Calculated properties

[DFT (r2SCAN)] Sr2IrSn2 intermetallic (C2/m) (remark: metallic, and in good metals electrons carry most of the heat): ratio of bulk to shear moduli (K/G) = 2.16, longitudinal speed of sound = 3.44 km/s, transverse speed of sound = 1.84 km/s, average sound speed v_avg = 2.05 km/s, θD = 200 K, minimum phonon thermal conductivity = 0.42 W/(m·K)
[hybrid DFT (HSE06)] Mn2F5 (P-1): volume per atom = 14 A^3/atom